First-principles data

Task: estimate the r2SCAN result for MnGaAl2 (I4/mmm).
Answer: net moment per formula unit 0.00 μB

Task: estimate the r²SCAN+rVV10 result for KLiLu2Te4 (R-3m).
Answer: total spin moment 0.00 μB/formula unit

Q: What does PBE give for cubic Tl₂Pd₆B (No. 225)?
A: The magnetic moment is 0.00 μB/formula unit.

Task: estimate the r2SCAN result for pyrite-type SiN₂.
Answer: net magnetic moment 0.00 μB/formula unit

Task: estimate the r2SCAN result for hexagonal GaMgLi (No. 189).
Answer: total spin moment per formula unit 0.00 μB

Q: What does r2SCAN give for monoclinic Nb₅N₄ (No. 8)?
A: The magnetic moment is 0.00 μB/formula unit.

Task: estimate the r2SCAN result for orthorhombic Ga₂Ni₂Cr (No. 51).
Answer: magnetic moment 0.00 μB per formula unit

Task: estimate the r2SCAN result for Sc8MgC5 (C2/m) (remark: the magnetic order is undecided).
Answer: total magnetic moment 1.32 μB per formula unit

Task: estimate the r2SCAN result for HfMnZn2 (P21/m).
Answer: total magnetic moment 0.00 μB/formula unit

Task: estimate the PBEsol+SOC result for VMnPd6 (P4/mmm) (remark: other calculations of this phase find no net moment).
Answer: total spin moment per formula unit 4.72 μB

Task: estimate the r²SCANh result for monoclinic Mg₆Nb₅O₂₁P (No. 8).
Answer: net magnetic moment 0.00 μB/formula unit

Task: estimate the r²SCAN+rVV10 result for orthorhombic CuRhCa (No. 74).
Answer: magnetic moment 0.00 μB per formula unit

Q: What does r²SCAN+rVV10 give for KSbCl6 (C2/c)?
A: The total magnetic moment per formula unit is 0.00 μ_B.

Task: estimate the r2SCAN result for rhombohedral Ir₄Os₃Th₃B₂ (No. 160).
Answer: total spin moment 1.55 μB per formula unit

Task: estimate the r2SCAN result for rhombohedral InPt₄Sc₂Lu (No. 166).
Answer: total spin moment per formula unit 0.00 μB

Task: estimate the r²SCAN+rVV10 result for K2GaAlSi2 (P-6m2).
Answer: magnetic moment 0.00 μB per formula unit